Computed values

| Formula | Symmetry | Case | Functional | Remark | Result |
|---|---|---|---|---|---|
| hexagonal Eu2PdSi3 | P6/mmm | - | r2SCAN | - | abs. cross section per particle volume (small sphere in water, 400–700 nm) 14 μm²/μm³; abs. cross section per particle volume (small sphere in water, 700–1350 nm) 8.5 μm²/μm³ |
| monoclinic Rh4As4SeS3 | Cm | - | PBEsol0 | doubtful | calculated Eg 1.28 eV |
| trigonal Ba3Fe2WO9 | P-3m1 | - | r²SCAN+U | - | root mean square atomic displacement (Ba, ∥ c, 298 K) 0.074 Å; √⟨u_⊥c²⟩ of Ba at 298 K 0.074 Å; root mean square atomic displacement (Fe, ∥ c, 298 K) 0.068 Å; √⟨u_⊥c²⟩ of Fe at 298 K 0.071 Å; root mean square atomic displacement (W, ∥ c, 298 K) 0.053 Å; √⟨u_⊥c²⟩ of W at 298 K 0.055 Å |
| trigonal Mg2Pt3Al | P-3m1 | - | r2SCAN | - | volume per atom 15.0 Å³ per atom |
| monoclinic CaZn3Si2 | C2/m | - | r2SCAN | - | DOS at the Fermi level 0.19 per eV per atom |
| tetragonal CoNi8 | I4/mmm | - | r2SCAN | - | distance between the nearest cobalt and nickel atoms 2.41 Å; minimum Ni–Ni interatomic distance 2.41 Å |
| monoclinic titanium pyroarsenate (TiAs2O7) | C2/c | Ho_Ti, in the growth that favours it most | r²SCAN with HSE06 band edges | further charges may be stable | formation energy in the 0 charge state with the Fermi level at the valence band maximum 3.40 eV; formation energy in the -1 charge state with the Fermi level at the valence band maximum 4.57 eV |
| monoclinic YSiF7 | P2_1/c | - | r2SCAN | - | elastic modulus c44 70.9 GPa; elastic modulus c55 58.4 GPa; elastic modulus c66 53.7 GPa; elastic modulus c15 17.8 GPa; elastic modulus c25 -21.5 GPa; elastic modulus c35 6.5 GPa |